Simulation summary

Task: estimate the DFT-r2SCAN result for Hf2TiPd9 (P4/mmm).
Answer: unscreened plasma frequency 2.21 eV, square root of the mean-square Fermi velocity 4.26 ×10⁵ m/s, electrical resistivity times electron MFP 56.0 ×10⁻¹⁶ Ω m², ω_p,min 1.44 eV, plasma frequency along the direction where it is highest 2.50 eV and ρλ product along the best axis 43.2 ×10⁻¹⁶ Ω m²

Q: What does r²SCAN+U give for In2CrF6 (P-1) (300 K)?
A: The phonon thermal conductivity is 1.5 W m-1 K-1, the lattice contribution to thermal conductivity in the isotopically pure limit is 1.5 W m-1 K-1, the lattice thermal conductivity including grain-boundary scattering (100 nm grains) is 1.4 W m-1 K-1, the lattice contribution to the thermal diffusivity is 0.65 mm²/s, the constant-volume volumetric heat capacity ρc_v is 2.38 MJ/(m³ K) and the C_v-weighted anharmonic phonon linewidth as % of frequency is 5.9.

Task: estimate the DFT-r2SCAN result for Mg2SeS (P-4m2).
Answer: m_e* (DOS) 0.28 m_0, effective density of states for electrons at T = 300 K 3.7e+18 cm⁻³, energy separation between the two lowest conduction bands 0.61 eV, effective mass of holes 1.2 m_0, valence band DOS mass 4.9 m_0 and effective density of states in the valence band at 300 K 2.7e+20 cm⁻³

Task: estimate the r²SCAN+rVV10 result for Rb2NaZrCl6 (Fm-3m).
Answer: energy above the hull (EAH) 37 meV atom⁻¹, cohesive energy 3.88 eV per atom and density 2.95 g/cc

Q: What does DFT-r2SCAN give for Ru2Zn2Ge (P4/mbm)?
A: The average atomic basin volume of ruthenium from Bader analysis is 17.1 Å^3, the average atomic basin volume of zinc from Bader analysis is 12.7 Å^3 and the average atomic basin volume of germanium from Bader analysis is 15.2 Å^3.

Task: estimate the DFT-r2SCAN result for Y3Pd2Cu4 (C2/m).
Answer: ε′(633 nm) -5.6 and imaginary permittivity ε″ at 633 nm 9.5

Q: What does DFT-r2SCAN give for zircon-type tantalum orthoborate?
A: The second-order elastic constant C11 is 600 GPa, the second-order elastic constant C12 is 43.1 GPa, the second-order elastic constant C13 is 195 GPa, the second-order elastic constant C33 is 670 GPa, the second-order elastic constant C44 is 171 GPa and the second-order elastic constant C66 is 93.0 GPa.

Q: What does DFT-r2SCAN give for ScCo4Ge6 (I-42m)?
A: The density of states at the Fermi energy is 0.46 per eV per atom.

Task: estimate the r²SCAN+rVV10 result for CaRh4Bi12 (Im-3).
Answer: imaginary part of the interband dielectric function at 3 eV 15 and imaginary part of the interband dielectric function at 5 eV 6.2

Task: estimate the DFT-r2SCAN result for Ruddlesden-Popper Ba2SnO4 (I4/mmm) (at 300 K).
Answer: median heat-carrier MFP 44 nm, median v_g (heat carriers) 2.7 km s⁻¹ and median relaxation time of heat-carrying phonons 14 ps

Task: estimate the r²SCAN+rVV10 result for CuAl2Sn2P5 (C2).
Answer: magnetic moment 0.00 Bohr magnetons per atom

Task: estimate the DFT-r2SCAN result for SrCuGa2 (Cmcm).
Answer: theoretical energy gap 0.00 eV

Q: What does HSE06 + SOC give for electrons in disodium chromate (Na2CrO4) (Cmcm)?
A: The absolute Seebeck coefficient S(T = 600 K) at doping level N = 1e+18 cm⁻³ is -799 μV/K, the absolute Seebeck coefficient S(T = 600 K) at doping level N = 1e+19 cm⁻³ is -600 μV/K, the absolute Seebeck coefficient S(T = 600 K) at doping level N = 1e+20 cm⁻³ is -402 μV/K and the absolute Seebeck coefficient S(T = 600 K) at doping level N = 1e+21 cm⁻³ is -209 μV/K.

Task: estimate the DFT-r2SCAN result for La2Pt2Si (Immm).
Answer: per-atom electron population of the occupied La(5d) states 2.1, barycentre of the filled part of the La 5d band referenced to the Fermi energy -2.77 eV, per-atom electron population of the occupied La(4f) states 0.2, barycentre of the filled part of the La 4f band referenced to the Fermi energy -2.24 eV, per-atom electron population of the occupied Pt(5d) states 8.9 and barycentre of the filled part of the Pt 5d band referenced to the Fermi energy -3.80 eV

Task: estimate the DFT-r2SCAN result for MgPt2AuO6 (Cmmm).
Answer: Pt-5d N(E_F) per eV per Pt atom 0.52, Au-5d N(E_F) per eV per Au atom 0.19 and O-2p N(E_F) per eV per O atom 0.12

Task: estimate the DFT-HSE06 result for manganic phosphate (MnPO4) (C2/c).
Answer: theoretical minimum direct energy gap 2.74 eV